Computed values

compound; symmetry; method; result
CsMnHfS3; Cmcm; r2SCAN; "magnitude of the spin contribution to the manganese magnetic moment in the presence of SOC 3.70 μ_B; magnitude of the spin contribution to the hafnium magnetic moment in the presence of SOC 0.19 μ_B; net spin magnetisation including spin-orbit coupling 4.00 μB per formula unit"
PbMnNpO5; P-1; r²SCAN+U; "magnitude of the spin contribution to the manganese magnetic moment in the presence of SOC 3.98 μ_B; magnitude of the spin contribution to the neptunium magnetic moment in the presence of SOC 1.10 μ_B; net spin magnetisation including spin-orbit coupling 5.94 μB per formula unit"